DFT results

Compound & Space group & Method & Result \\
\hline
Sr4(BO3)2(O2) & #2 & r2SCAN & C24 -10.5 GPa; C25 6.1 GPa; C26 -8.1 GPa; C34 -11.0 GPa; C35 10.0 GPa; C36 -13.0 GPa \\
C28H22CuN8O6 & #2 & r²SCAN+rVV10 & C45 2.1 GPa; C46 -4.4 GPa; C56 -5.7 GPa \\
MgIrP (magnesium iridium phosphide) & #14 & r2SCAN & C46 7.9 GPa \\
TmPS & Pnma & r2SCAN & C11 200 GPa; C12 13.0 GPa; C13 52.2 GPa; C22 225 GPa; C23 42.4 GPa; C33 178 GPa \\